## Zn<sub>7</sub>Ga<sub>3</sub> (space group P-1, No. 2), point defect V<sub>Zn</sub><sup>×</sup> (site 3 of 4), 30-atom supercell, Ga-rich conditions
DFT (PBEsol) results
defect formation enthalpy ΔH<sub>f</sub>: 0.4 eV

## BaPdGe<sub>3</sub> (space group I4mm, No. 107), point defect V<sub>Pd</sub><sup>×</sup>, under palladium-rich conditions
r2SCAN meta-GGA results
defect formation enthalpy ΔH<sub>f</sub>: 2.2 eV

## Ba<sub>2</sub>Sr<sub>6</sub>Au (space group Fm-3m, No. 225), point defect V<sub>Sr</sub><sup>×</sup>, 36-atom supercell, referenced to the pure elements
DFT (PBEsol) results
defect formation enthalpy ΔH<sub>f</sub>: 1.3 eV

## HfRuSb (space group F-43m), neutral Hf vacancy, 24-atom cell, from the pure elements
PET-OMat-S (machine-learned potential) results
defect formation enthalpy ΔH<sub>f</sub>: 3.0 eV

## Ca6LaTe8 (space group I4/mmm), neutral H interstitial, 30-atom cell, from the pure elements
PET-OMAD-S (machine-learned potential) results
defect formation enthalpy ΔH<sub>f</sub>: 0.0 eV

## TiCr2AlC2 (space group P63/mmc), neutral Al vacancy, Al-rich
r2SCAN meta-GGA results
defect formation enthalpy ΔH<sub>f</sub>: 2.7 eV